Simulation summary

## K2Sr8O9 (R-3m)
r2SCAN results
conventional cell volume (hexagonal axes): 1104 Å³
number of formula units Z: 3

## Ba2Ca2Bi3 (C2/m)
r2SCAN+rVV10 results
conventional cell volume (28 atoms): 1125 Å³
volume per atom: 40.18 Å³

## Ba2NiZrO6 (Fm-3m)
r2SCAN results
conventional cell volume: 516.8 Å³
number of atoms in the cell: 40

## Y2AsBr2 (R-3m)
vdW-DF3-opt2 results
conventional cell volume (hexagonal axes): 411.1 Å³
number of atoms in the cell: 15

## Pd8AuIn2 (Immm)
r2SCAN+SOC results
conventional cell volume: 364.1 Å³
number of formula units Z: 2

## ZrCoGa (P-62m)
r2SCAN results
conventional cell volume: 139.3 Å³
number of atoms in the cell: 9

## CsLiI2 (Cmc21)
r2SCAN+rVV10 results
conventional cell volume: 629.9 Å³
number of formula units Z: 4
volume per atom: 39.37 Å³

## BiGaSnTe (R3m)
r2SCAN+D3(BJ) results
conventional cell volume (hexagonal axes): 408.6 Å³
number of atoms in the cell: 12

## Ta2WSi3C6 (P3m1)
PET-OMAD-S (machine-learned potential) results
conventional cell volume (12 atoms): 143.9 Å³

## Ti3CN2 (P-3m1)
PET-MAD-S 1.6 (machine-learned potential) results
conventional cell volume: 58.73 Å³
number of formula units Z: 1

## Y8Sc7Ga (P-6m2)
r2SCAN results
conventional cell volume (Z = 1): 451.2 Å³

## NbW2 (Fmmm)
MACE-MPA-0 (machine-learned potential) results
conventional cell volume (12 atoms): 200.5 Å³

## rocksalt mercury(II) telluride
PBEsol results
conventional cell volume: 211.1 Å³
number of formula units Z: 4

## AgBiO2 (P21/m)
vdW-DF3-opt2 results
conventional cell volume (Z = 2): 143.0 Å³
volume per atom: 17.87 Å³

## Mg3Be (P63/mmc)
PBE results
conventional cell volume: 148.6 Å³
number of atoms in the cell: 8
volume per atom: 18.57 Å³

## Sr2Li2SSeF2 (P4mm)
PBEsol results
conventional cell volume (8 atoms): 142.3 Å³